Simulation summary

According to PBEsol, quasi-harmonic to first order, at constant pressure, with the electrons' part, if any, Sc7Si2Te2 (space group Imm2) has an isobaric heat capacity C_p at 300 K (PBEsol) of 267 J/(mol K). Experimentally, MgAl2O4 (spinel, Fd-3m) has a heat capacity of 116.2 J/(mol K) (298.15 K). According to PBEsol, quasi-harmonic to first order, at constant pressure, with the electrons' part, if any, CaFe2O4-type MgAl2O4 has an isobaric heat capacity C_p at 300 K (PBEsol) of 123.2 J/(mol K). At the PBEsol, quasi-harmonic to first order, at constant pressure, with the electrons' part, if any level, Mn5O8 (space group C2/m) shows an isobaric heat capacity C_p at 300 K (PBEsol) of 247 J/(mol K). According to PBEsol, quasi-harmonic to first order, at constant pressure, with the electrons' part, if any, Fe5Pd7 (space group C2/m) has an isobaric heat capacity C_p at 300 K (PBEsol) of 296 J/(mol K). According to PBEsol, quasi-harmonic to first order, at constant pressure, with the electrons' part, if any, Nd4Zn12PbSnGe4 (space group Pmm2) has an isobaric heat capacity C_p at 300 K (PBEsol) of 550 J/(mol K). At the PBEsol, quasi-harmonic to first order, at constant pressure, with the electrons' part, if any level, Mg2Co5B4 (space group Fmmm) shows an isobaric heat capacity C_p at 300 K (PBEsol) of 221 J/(mol K). According to PBEsol, quasi-harmonic to first order, at constant pressure, with the electrons' part, if any, Ti6O11 (space group C2/m) has an isobaric heat capacity C_p at 300 K (PBEsol) of 332 J/(mol K).